At the HSE level, a substitutional platinum impurity at the zirconium site in Zr0.3333O0.6667 glass (remark: this method missed its lab check; a learned potential made the glass) shows a standard deviation over sites of the vertical charge transition level above the VBM, charge +1 to 0 of 0.24 eV, a standard deviation over sites of the vertical charge transition level above the VBM, charge 0 to +1 of 0.17 eV, a standard deviation over sites of the vertical charge transition level above the VBM, charge 0 to -1 of 0.23 eV, a standard deviation over sites of the vertical charge transition level above the VBM, charge -1 to 0 of 0.36 eV, a standard deviation over sites of the vertical charge transition level above the VBM, charge -1 to -2 of 0.62 eV and a standard deviation over sites of the vertical charge transition level above the VBM, charge -2 to -1 of 0.45 eV.